{"formula": "gamma′-Co3Ti", "case": "(111) face", "xc": "r²SCAN", "r²SCAN adsorption energy of H2O [eV]": -0.98, "r²SCAN adsorption energy of NH3 [eV]": -1.29, "adsorption energy of H2O relative to that of NH3 at the r²SCAN level [eV]": 0.306}